Computed values

Compound & Space group & Theory & Result \\
\hline
AuCu3-type ScIn3 & #221 & PET-OMAD-S (machine-learned potential) & unit cell volume 87.97 Å³; number of atoms in the cell 4 \\
SmRh6InB2 & Fm-3m & r²SCAN & conventional cell volume 575.6 Å³; number of atoms in the cell 40; volume per atom 14.39 Å³ \\
tetragonal V2RhPd & #123 & PET-OMat-S (machine-learned potential) & unit cell volume 55.78 Å³; number of formula units Z 1; volume per atom 13.94 Å³ \\
tetragonal VMnRu & #107 & r²SCAN & volume of the unit cell (Z = 2) 82.08 Å³; volume per atom 13.68 Å³ \\
triclinic Na2FeGeCl6 & #1 & r2SCAN+U & volume of the unit cell 237.0 Å³; number of formula units Z 1 \\
cubic Ba2DyBiO6 & #225 & PET-OMat-S (machine-learned potential) & volume of the unit cell 661.3 Å³; number of formula units Z 4 \\
hexagonal MnN & #194 & r²SCAN & unit-cell volume 42.92 Å³; number of atoms in the cell 4 \\
rhombohedral Sc2CS & #166 & SevenNet-l3i5 (machine-learned potential) & volume of the unit cell (hexagonal axes) 185.5 Å³; number of formula units Z 3 \\
Ba2Sr3Cr5O15 & P4mm & PBE+U & conventional cell volume 302.8 Å³; number of formula units Z 1 \\
tetragonal BeHg3Te4 & #121 & HSE & cell volume (16 atoms) 503.9 Å³ \\
orthorhombic V2O & #21 & PET-MAD-S 1.6 (machine-learned potential) & volume of the unit cell 65.90 Å³; number of formula units Z 2 \\
monoclinic ZnAl4HfN6 & #8 & PET-OMAD-S (machine-learned potential) & unit cell volume 271.4 Å³; number of formula units Z 2 \\
hexagonal Cr3Fe3Ge2B & #189 & r²SCAN & volume of the conventional unit cell 107.3 Å³; number of atoms in the cell 9 \\
hexagonal BaNiZnH6 & #187 & LDA & conventional cell volume (9 atoms) 86.45 Å³; volume per atom 9.605 Å³ \\
rhombohedral Zr8C3N4 & #166 & r²SCAN & unit cell volume (hexagonal axes, 45 atoms) 600.8 Å³ \\
monoclinic AgCNS & #8 & HSE & unit cell volume 189.2 Å³; number of formula units Z 2 \\